First-principles data

| Crystal | Space group | System | Functional | Remark | Result |
|---|---|---|---|---|---|
| YGG (Y3Ga5O12) | Ia-3d | point defect Ga_{i} | DD-RSH-CAM | further charges may be stable | (+3/+1) thermodynamic transition level above the valence band edge 5.13 eV; (+3/+1) thermodynamic transition level below the conduction band edge 1.67 eV; (+1/0) thermodynamic transition level above the valence band edge 6.77 eV; donor ionization energy (+1/0) 0.03 eV |
| B2AsP | P-4m2 | point defect C_{P} | r2SCAN with HSE06 band edges | - | acceptor ionization energy (0/-1) 0.06 eV; (0/-1) thermodynamic transition level below the conduction band edge 1.75 eV |